DFT results

## SrSn in Cmcm
DFT-r2SCAN results
unit cell volume (Z = 4): 279.2 Å³

## NiSn2 in Fmmm
SevenNet-0 (machine-learned potential) results
unit cell volume (Z = 8): 458.2 Å³

## CrTaN2 in Imm2
optB88-vdW results
unit cell volume: 77.52 Å³
number of formula units Z: 2

## V2TaSi6 in C222
r2SCAN+SOC results
unit cell volume (18 atoms): 237.6 Å³
volume per atom: 13.20 Å³